DFT results

orthorhombic Ba3BiP (Pnma) / r2SCAN / Eg (r2SCAN, no SOC): 1.03 eV
AlTiN2 (P4/mmm) / r2SCAN / spectral reflectance R(λ) at 450 nm: 13 % / spectral reflectance R(λ) at 550 nm: 12 % / spectral reflectance R(λ) at 633 nm: 68 % / spectral reflectance R(λ) at 650 nm: 76 %
cubic EuS (europium sulphide) (Pm-3m) / r2SCAN / volume-specific absorption cross-section σ_abs/V of a small sphere in H₂O (400–700 nm): 4.8 μm²/μm³ / volume-specific absorption cross-section σ_abs/V of a small sphere in H₂O (700–1350 nm): 8.9 μm²/μm³
rhombohedral NaPuSeS (R3m) / r2SCAN / average partial charge on sodium by Bader partitioning: 0.87 e / average partial charge on plutonium by Bader partitioning: 1.78 e / average partial charge on selenium by Bader partitioning: -1.29 e / average partial charge on sulfur by Bader partitioning: -1.35 e
NaAlO2 (P41212) / r2SCAN / Al 3p orbital occupancy per atom: 0.7 / DOS-weighted average of E − E_VBM over occupied Al 3p states: -2.80 eV / O 2p orbital occupancy per atom: 5.3 / DOS-weighted average of E − E_VBM over occupied O 2p states: -1.79 eV
orthorhombic KCuZrSe3 (Cmcm) / r²SCAN+rVV10 / net spin moment: 0.0 μB/atom
monoclinic Sr6SeTe5(010) surface (C2/m), 6.9 Å film / HSE12s (remark: doubtful: it includes the strain energy of another functional's geometry) / surface formation energy: 0.6 J/m2
LaRhGa3 (I4mm) / r2SCAN / bulk modulus: 92 GPa